First-principles data

compound & space group & method & remark & net moment [μB per formula unit] \\
\hline
FePb$_2$TaO$_6$ (iron lead tantalum oxide) & Fm$\bar{3}$m & LDA+U & not the ground state & 5.0 \\